DFT results

With r²SCAN, we obtain for InPaO4 (space group P2/c) a formation energy of -3.01 eV/atom.

With RPA@r2SCAN, we obtain for V<sub>2</sub>CuAl (space group P4/mmm, no. 123) a formation energy of -0.15 eV/atom.